Computed values

According to r²SCAN, Pd2Si2Sr (001) (I4/mmm, No. 139) (top layer Sr, then Si) has a workfunction of 2.5 eV. At the r²SCAN level, CsCl-type MnRh (211) shows a workfunction of 4.3 eV. According to r²SCAN, η2-AlCu (31-3) (top layer Al, then AlCu) has a workfunction of 4.7 eV. According to r²SCAN+rVV10, the (001) surface of NiAu (P4/nmm) (13.9 Å film) (remark: doubtful) has a workfunction of 5.0 eV. According to r²SCAN, the (411) surface of TiPt8 (I4/mmm) has a workfunction of 5.3 eV. According to HSE03, a sheet of Zr3TaSe8 has a workfunction of 5.1 eV. According to r²SCAN, Ir2MoTi3 (10-13) (P-3m1, No. 164) has a workfunction of 4.4 eV. At the DFT-LDA level, AlS2Sn (100) (I4/mcm, No. 140) (7.8 Å thick film) shows a workfunction of 4.0 eV. At the r²SCAN level, Al4CuLu (114) (I4/mmm, No. 139) shows a workfunction of 4.1 eV. According to r²SCAN, the (100) surface of BaPd2Sb2 (P4/nmm) (ending in BaPd2Sb2 over BaPd2Sb2) has a workfunction of 3.8 eV. According to r²SCAN, the (011) surface of La2RhN3 (Immm) (ending in half a plane of N over Rh) has a workfunction of 4.3 eV. At the r²SCAN level, Cu7Si (111) (Fm-3m, No. 225) (top layer Cu3Si, then 4 Cu) shows a workfunction of 4.9 eV. According to r²SCAN, Ca5Ge3 (001) (I4/mcm, No. 140) (top layer Ge, then 2 Ca) has a workfunction of 4.4 eV. At the r²SCAN level, C2N3Sc8 (001) (C2/m, No. 12) (top layer 3 Sc, then Sc) shows a workfunction of 4.4 eV. According to r²SCAN, the (115) surface of YPd15Sn4 (P4/mmm) has a workfunction of 4.5 eV. According to r²SCAN, B16Co5 (100) (Pmma, No. 51) (non-spin-polarized) has a workfunction of 5.4 eV. According to r²SCAN, the (221) surface of Ti2NbAl (Cmcm) has a workfunction of 4.3 eV. At the r²SCAN level, CuGeRh2 (100) (Fm-3m, No. 225) (top layer 2 Rh, then CuGe) shows a workfunction of 4.4 eV. At the GGA-PBEsol level, CCrNZr (11-20) (R3m, No. 160) (9.4 Å thick film) (remark: not the ground state; doubtful) shows a workfunction of 3.2 eV. At the r²SCAN level, B4Fe2V (001) (Immm, No. 71) (top layer Fe, then B) shows a workfunction of 4.2 eV. At the r²SCAN level, Sb2ScY (010) (Pmmn, No. 59) (12.0 Å thick film) shows a workfunction of 4.1 eV. According to mBEEF, the (100) surface of HfGe2BiO8 (I-4m2) (3.4 Å film) (remark: doubtful) has a workfunction of 7.4 eV. At the r²SCAN level, Pu2C3-type thorium sesquicarbide (100) shows a workfunction of 2.5 eV. According to r²SCAN, the (110) surface of Ca4Rh3H12 (Im-3m) (ending in half a plane of H over 2 H and Ca2Rh2H2) has a workfunction of 3.9 eV. At the r²SCAN level, Pd6SiSr2 (11-23) (R-3m, No. 166) shows a workfunction of 3.5 eV. According to r²SCAN, Ni2Sn2Sr (100) (P4/nmm, No. 129) (top layer Ni2Sn2Sr, then Ni2Sn2Sr) has a workfunction of 3.9 eV. According to r²SCAN, AlN3Zr4 (10-11) (P6_3/mmc, No. 194) (top layer Al, then Zr, Zr, N, ZrN, Al (out of AlZr), N, Zr (out of AlZr), Zr, Zr (out of ZrN), Zr, N, N, N and ZrN) has a workfunction of 3.1 eV. At the r²SCAN level, AlGaSr (10-11) (P-6m2, No. 187) (top layer Al, then Sr) shows a workfunction of 3.4 eV.